Simulation summary

rock-salt NaF, (111) plane strained biaxially by +3% | PBEsol (remark: doubtful) | lowest q = 0 optical phonon frequency ν_opt (minus sign if imaginary) 222.8 cm⁻¹
Ca1 In1 La2 S1 (P4/mmm) | SevenNet-0 (machine-learned potential) | lowest q = 0 optical phonon frequency ν_opt (minus sign if imaginary) 33.14 cm⁻¹
ordered Mg₀.₅Hg₀.₂₅Zn₀.₂₅Se (I-42m) | r2SCAN | lowest q = 0 optical phonon frequency ν_opt (minus sign if imaginary) 40.66 cm⁻¹
Ag1 Hf1 Si2 (P4/nmm) | SevenNet-l3i5 (machine-learned potential) | lowest q = 0 optical phonon frequency ν_opt (minus sign if imaginary) 42.19 cm⁻¹
N2 Sn3 Zr6 (C2/m) | MACE-MPA-0 (machine-learned potential) | lowest q = 0 optical phonon frequency ν_opt (minus sign if imaginary) 85.07 cm⁻¹
ordered ZrS₁.₂₅Se₀.₇₅ (Pm) | GFN1-xTB (tight binding) (remark: doubtful: it relaxed to a cell whose proportions differ from the given one's by over 8%) | lowest q = 0 optical phonon frequency ν_opt (minus sign if imaginary) 24.50 cm⁻¹
Ag4 Cl5 Na1 (I4/mmm), under uniaxial strain of +1.5% in the [001] direction | HSE06 | lowest q = 0 optical phonon frequency ν_opt (minus sign if imaginary) 25.30 cm⁻¹
MgTa3B8 (P6/mmm) | PBEsol | lowest q = 0 optical phonon frequency ν_opt (minus sign if imaginary) 87.55 cm⁻¹
Ru1 Si2 Ti2 (Immm), ε_biax = +1.6% in the (001) plane, all other strains zero | PBEsol | lowest q = 0 optical phonon frequency ν_opt (minus sign if imaginary) 143.9 cm⁻¹
Ge1 Ta5 (Cmmm) | PBEsol | lowest q = 0 optical phonon frequency ν_opt (minus sign if imaginary) 47.40 cm⁻¹
Li2BaBiP (I4mm) | PET-OMat-S (machine-learned potential) | lowest q = 0 optical phonon frequency ν_opt (minus sign if imaginary) 73.87 cm⁻¹
As2 In4 N1 P1 (Cm), under uniaxial strain of +3% in the [001] direction | PBEsol | lowest q = 0 optical phonon frequency ν_opt (minus sign if imaginary) 33.44 cm⁻¹
NaH3N3C3O3Cl (R3m), -2.25% biaxial strain in the (0001) plane, other dimensions held | r2SCAN | lowest q = 0 optical phonon frequency ν_opt (minus sign if imaginary) 24.39 cm⁻¹ | orientationally averaged electronic relative permittivity ε_r,∞ 2.343 | directionally averaged long-wavelength refractive index 1.531 | signed birefringence (n_ε − n_ω) -0.238
La5LiS8 (I-4) | PET-OMat-S+D3(BJ) (machine-learned potential) | lowest q = 0 optical phonon frequency ν_opt (minus sign if imaginary) -25.21 cm⁻¹
ordered W₀.₂₅Mo₀.₇₅S₁.₅Te₀.₅ (P3m1), ε_biax = +2.4% in the (0001) plane, all other strains zero | rVV10 | lowest q = 0 optical phonon frequency ν_opt (minus sign if imaginary) 14.75 cm⁻¹
Ca1 Sb1 Sc1 (P4/nmm) | HSE06 | lowest q = 0 optical phonon frequency ν_opt (minus sign if imaginary) 84.36 cm⁻¹
ordered Cd₀.₅Zn₀.₅O (I-42d) | PBEsol | lowest q = 0 optical phonon frequency ν_opt (minus sign if imaginary) 85.88 cm⁻¹ | lattice thermal conductivity (κ_xx + κ_yy + κ_zz)/3 at room temperature 11.82 W/mK | 300 K lattice thermal conductivity (LTC) transverse to the c axis 12.08 W/mK | phonon thermal conductivity along the c-axis at room temperature 11.31 W/mK | orientation-averaged phonon thermal conductivity at room temperature for isotopically pure material 12.29 W/mK
ordered Mg₀.₄Cd₀.₆Se₀.₄Te₀.₆ (Imm2) | SevenNet-l3i5 (machine-learned potential) | lowest q = 0 optical phonon frequency ν_opt (minus sign if imaginary) 29.80 cm⁻¹
Ag1 Hf2 Pd3 (P4mm), uniaxial strain ∥ [001]: +1%, transverse dimensions constant | PET-OMat-S (machine-learned potential) | lowest q = 0 optical phonon frequency ν_opt (minus sign if imaginary) 71.70 cm⁻¹
uzonite (As₄S₅) | r²SCAN+D3(BJ) | lowest q = 0 optical phonon frequency ν_opt (minus sign if imaginary) 33.95 cm⁻¹
CaYPt2 (P4/mmm) | HSE06 | lowest q = 0 optical phonon frequency ν_opt (minus sign if imaginary) 70.14 cm⁻¹
ZnCoB (P4/nmm) | PET-OMat-S (machine-learned potential) | lowest q = 0 optical phonon frequency ν_opt (minus sign if imaginary) 98.85 cm⁻¹
Pd3 Pt1 (Pm-3m), at the lattice parameters of PtNi₃ | r2SCAN | lowest q = 0 optical phonon frequency ν_opt (minus sign if imaginary) 217.3 cm⁻¹
Sc6WO12 (R-3) | SevenNet-0 (machine-learned potential) | lowest q = 0 optical phonon frequency ν_opt (minus sign if imaginary) 134.0 cm⁻¹